Computed values

r²SCAN+rVV10 gives Pb5Te2I6 (space group C2/m) a conventional cell volume (26 atoms) of 1017 Å³ and a volume per atom of 39.11 Å³.
r²SCAN gives Y2Co3Si8 (space group I4mm) a conventional cell volume (26 atoms) of 383.5 Å³.
PET-OMAD-S+D3(BJ) (machine-learned potential) predicts that Ga8SeS7 (space group P3m1) has a conventional cell volume of 329.0 Å³, a number of formula units Z of 1 and a volume per atom of 20.56 Å³.
PET-MAD-S 1.6 (machine-learned potential) predicts that Ba2MgBi2 (space group Cmc21) has a conventional cell volume (20 atoms) of 814.7 Å³.
PET-MAD-S 1.6 (machine-learned potential) predicts that CaLaLiIn (space group P4/nmm) has a conventional cell volume (Z = 2) of 232.2 Å³.
r²SCAN predicts that LaAl6 (space group Pm-3m) has a conventional cell volume of 219.5 Å³ and a number of formula units Z of 1.
r²SCAN+rVV10 predicts that La14CSb8O7 (space group P4bm) has a conventional cell volume of 1644 Å³, a number of formula units Z of 2 and a volume per atom of 27.40 Å³.
r²SCAN+rVV10 gives Rb2PdPt2Te4 (space group Fmmm) a conventional cell volume (36 atoms) of 1125 Å³.
BEEF-vdW gives Cd3Zn3S4Se2 (space group Cm) a conventional cell volume of 589.2 Å³ and a number of formula units Z of 2.
PBE gives Cd3Hg2S3Se2 (space group R3m) a conventional cell volume (hexagonal axes, 30 atoms) of 834.7 Å³ and a volume per atom of 27.82 Å³.
Tersoff (force field) predicts that GeSi3 (space group R3m) has a conventional cell volume (hexagonal axes, 12 atoms) of 247.7 Å³ and a volume per atom of 20.64 Å³.
PBEsol gives CdZrO3 (space group Pm-3m) a conventional cell volume of 68.40 Å³ and a number of atoms in the cell of 5.
r²SCAN+rVV10 gives K2PdAs2 (space group Cmcm) a conventional cell volume (Z = 4) of 548.4 Å³.
TM predicts that BaTl2Te4 (space group Cccm) has a conventional cell volume of 1045 Å³, a number of atoms in the cell of 28 and a volume per atom of 37.34 Å³.
MEAM (force field) predicts that CoNiAl2 (space group P2/m) has a conventional cell volume (Z = 3) of 142.3 Å³.
r²SCAN predicts that Li3Co4MnO8 (space group P-1) has a conventional cell volume of 140.2 Å³ and a number of atoms in the cell of 16.
PBE gives Pb6GaBi (space group R-3m) a conventional cell volume (hexagonal axes) of 733.0 Å³ and a number of atoms in the cell of 24.
SevenNet-0 (machine-learned potential) gives CdMg3O4 (space group R-3m) a conventional cell volume (hexagonal axes, 24 atoms) of 255.4 Å³ and a volume per atom of 10.64 Å³.
PBE gives NiIr (space group R-3m) a conventional cell volume (hexagonal axes, 6 atoms) of 77.44 Å³ and a volume per atom of 12.91 Å³.
PET-OMat-S (machine-learned potential) gives HfTiAl3C4 (space group P-6m2) a conventional cell volume (Z = 2) of 204.8 Å³.
PBE+U gives Na2NiF5 (space group C2/m) a conventional cell volume of 411.2 Å³, a number of formula units Z of 4 and a volume per atom of 12.85 Å³.
LDA predicts that AlB2P3 (space group P3m1) has a conventional cell volume of 83.66 Å³ and a number of formula units Z of 1.
r²SCAN predicts that antifluorite magnesium germanide has a conventional cell volume (12 atoms) of 256.6 Å³.
rev-vdW-DF2 gives 2H-tungsten ditelluride a conventional cell volume (Z = 2) of 152.8 Å³.
r²SCAN gives BaBi2O6 (space group P-31m) a conventional cell volume of 157.3 Å³ and a number of atoms in the cell of 9.
r²SCAN gives Hf8In2C3N3 (space group P-3m1) a conventional cell volume of 233.4 Å³ and a number of atoms in the cell of 16.
PBEsol predicts that PdTe (palladium monotelluride) (space group Fm-3m) has a conventional cell volume (Z = 4) of 166.9 Å³.
LDA gives Pb2Ge2Se3Te3 (space group Cm) a conventional cell volume of 525.5 Å³ and a number of formula units Z of 2.
PBE+D3(BJ) gives Bi2Te3-type indium(III) telluride a conventional cell volume (hexagonal axes, 15 atoms) of 449.4 Å³.
PBE+D3(BJ) gives rutile magnesium fluoride (space group P42/mnm) a conventional cell volume (Z = 2) of 67.12 Å³ and a volume per atom of 11.19 Å³.
MACE-MPA-0 (machine-learned potential) predicts that Mg2SnGeO6 (space group R3) has a conventional cell volume (hexagonal axes) of 327.1 Å³, a number of formula units Z of 3 and a volume per atom of 10.90 Å³.
r²SCAN gives Y3SiTe2 (space group C2/m) a conventional cell volume of 675.4 Å³ and a number of atoms in the cell of 24.